[r²SCAN] RbAcCuO3 (No. 12): energy above the hull (EAH) = 13 meV atom⁻¹, cohesive energy (E_coh) = 4.92 eV/atom, theoretical density = 6.81 g/cm^3, spin-orbit-corrected formation energy per atom = -2.139 eV/atom